{"formula": "tetragonal Pb₂TiMoO₆", "sg": "No. 123", "xc": "GGA-PBEsol", "cell volume V (Z = 1) [Å³]": 122.8}
{"formula": "rhombohedral CoNiSi₄", "sg": "No. 166", "xc": "LDA", "unit cell volume (hexagonal axes, Z = 3) [Å³]": 224.2}
{"formula": "cubic Pt₄Mg₃In₅", "sg": "No. 215", "xc": "MS-PBEl", "cell volume V (Z = 1) [Å³]": 255.7}
{"formula": "orthorhombic Nb₃V₂", "sg": "No. 69", "xc": "r²SCAN", "remark": "doubtful: it relaxed to a cell whose proportions differ from the given one's by over 8%", "unit cell volume [Å³]": 323.4, "number of atoms in the cell": 20, "volume per atom [Å³]": 16.17}
{"formula": "orthorhombic NbAuZnGa", "sg": "No. 47", "xc": "r²SCAN", "conventional cell volume (4 atoms) [Å³]": 64.08}
{"formula": "zinc-blende AlP", "sg": "No. 216", "xc": "r2SCAN+rVV10", "conventional cell volume [Å³]": 163.7, "number of atoms in the cell": 8}
{"formula": "rhombohedral Nb₄B", "sg": "No. 166", "xc": "r²SCAN", "unit cell volume (hexagonal axes) [Å³]": 241.9, "number of formula units Z": 3, "volume per atom [Å³]": 16.13}
{"formula": "monoclinic PtInF₆", "sg": "No. 12", "xc": "r2SCAN+rVV10", "volume of the unit cell (Z = 2) [Å³]": 221.0, "volume per atom [Å³]": 13.82}
{"formula": "monoclinic Hf₅N₅S₂", "sg": "No. 12", "xc": "r²SCAN", "unit cell volume [Å³]": 341.5, "number of atoms in the cell": 24}
{"formula": "trigonal AuCuSn₂", "sg": "No. 164", "xc": "SevenNet-0 (machine-learned potential)", "unit cell volume (Z = 3) [Å³]": 258.3}
{"formula": "orthorhombic Ba₂Sr₂Sn₃O₁₀", "sg": "No. 64", "xc": "r2SCAN+rVV10", "volume of the unit cell (Z = 4) [Å³]": 973.1, "volume per atom [Å³]": 14.31}
{"formula": "rhombohedral AuBiNCl", "sg": "No. 160", "xc": "rVV10", "unit-cell volume (hexagonal axes) [Å³]": 264.1, "number of formula units Z": 3}